| Formula | Space group | Case | Method | Remark | Result |
|---|---|---|---|---|---|
| monoclinic Ag3P11 | Cm | self-trapped hole polaron | DFT-r2SCAN | no self-trapped carrier was found | trapping energy 0.00 eV |
| monoclinic Li3BN2 | P2_1/c | self-trapped hole polaron | DFT-r2SCAN | - | trapping energy 0.26 eV; level above valence band 1.03 eV; distortion energy 0.77 eV |
| double perovskite Sr2MgWO6 | I4/m | small electron polaron | DFT-r2SCAN | - | trapping energy 0.40 eV; level below conduction band 1.39 eV; distortion energy 0.99 eV |
| HfZrO4 | P-4m2 | small electron polaron | DFT-r2SCAN | - | trapping energy 0.44 eV; level below conduction band 1.43 eV; distortion energy 0.99 eV; hopping barrier 0.10 eV |
| HP-clinoenstatite MgSiO3 | - | self-trapped hole polaron | DFT-r2SCAN | - | trapping energy 0.91 eV; level above valence band 2.43 eV; distortion energy 1.52 eV |